According to r2SCAN, VPd9In2 (P4/mmm) has an E above hull of 8 meV atom⁻¹, a crystal binding energy relative to isolated atoms of 4.29 eV atom⁻¹, a DOS at EF of 0.63 per eV per atom, an unrenormalised electronic heat capacity coefficient of 17.8 mJ/(mol K²) and a D_calc of 11.08 g cm⁻³.

At the r2SCAN level, BaSrScO4 (I4mm) shows an E above hull of 107 meV atom⁻¹, a crystal binding energy relative to isolated atoms of 5.74 eV atom⁻¹, a DOS at EF of 0.52 per eV per atom, an unrenormalised electronic heat capacity coefficient of 8.54 mJ/(mol K²) and a D_calc of 5.01 g cm⁻³.

At the r2SCAN level, CaRhZn2Ga (Imm2) shows an E above hull of 87 meV atom⁻¹, a crystal binding energy relative to isolated atoms of 3.10 eV atom⁻¹, a DOS at EF of 0.49 per eV per atom, an unrenormalised electronic heat capacity coefficient of 5.80 mJ/(mol K²) and a D_calc of 6.37 g cm⁻³.

According to r2SCAN, Ca2RhIr3P4 (P-4m2) has an E above hull of 77 meV atom⁻¹, a crystal binding energy relative to isolated atoms of 5.42 eV atom⁻¹, a DOS at EF of 0.33 per eV per atom, an unrenormalised electronic heat capacity coefficient of 7.8 mJ/(mol K²), a D_calc of 9.09 g cm⁻³ and a SOC-corrected formation energy of -0.962 eV atom⁻¹.